Calculated properties

| Compound | Symmetry | Method | Calculated band gap of a free layer [eV] |
|---|---|---|---|
| KNbOI4 | C2 | r2SCAN+rVV10 | 0.90 |
| molybdenum sulfide selenide | P3m1 | optB86b-vdW | 1.64 |